{"formula": "Ga2Al2SbPAs2", "sg": "Ama2, no. 40", "xc": "PET-OMat-S (machine-learned potential)", "unit cell volume [Å³]": 781.2, "number of formula units Z": 4}
{"formula": "Chevrel-phase Mo3Se4", "xc": "r²SCAN", "unit cell volume (hexagonal axes) [Å³]": 931.6, "number of atoms in the cell": 42}
{"formula": "SrCu5", "sg": "F-43m, no. 216", "xc": "HSE", "unit cell volume (24 atoms) [Å³]": 387.5}
{"formula": "SnPtO4", "sg": "Cmmm, no. 65", "xc": "r²SCAN", "unit cell volume [Å³]": 138.9, "number of formula units Z": 2}